First-principles data

With r2SCAN+rVV10, we obtain for KAgB2Br8 (space group R-3) a CBM effective mass of 0.51 m_0.
Calculations on InAl4Sb5 (space group Imm2) with r2SCAN + SOC yield a Seebeck coefficient S (undoped, DOS scattering, 600 K) of 465 μV K⁻¹ and a Seebeck coefficient S (undoped, DOS scattering, 900 K) of 318 μV K⁻¹.
With r2SCAN, we obtain for Sc2Pd5In (space group Pbam) a Sc 3d PDOS per atom integrated over occupied states of 1.7, a centre of gravity of the occupied Sc 3d states with respect to the Fermi energy of -3.42 eV, a Pd 4d PDOS per atom integrated over occupied states of 9.3, a centre of gravity of the occupied Pd 4d states with respect to the Fermi energy of -3.78 eV, an In 5s PDOS per atom integrated over occupied states of 1.1 and a centre of gravity of the occupied In 5s states with respect to the Fermi energy of -6.88 eV.
With r2SCAN, we obtain for SrCu7O12 (space group Im-3) a fractional change in magnetic moment per fractional change in volume of 1.41 and a modulus of hydrostatic compression of 192 GPa.